trigonal CdZn₃S₂Se₂ [P3m1, No. 156]; SevenNet-0+D3(BJ) (machine-learned potential); cell volume: 179.3 Å³; number of formula units Z: 1
TiPt5P [P4/mmm]; r2SCAN-L; volume of the unit cell: 108.9 Å³; number of atoms in the cell: 7
monoclinic SnSi₂Ge₃C₆ [Cm, No. 8]; GGA-PBEsol; cell volume (Z = 2): 289.5 Å³; volume per atom: 12.06 Å³
orthorhombic Sr₄CrV₃O₁₂ [Cmmm, No. 65]; r2SCAN+U; unit-cell volume (40 atoms): 455.2 Å³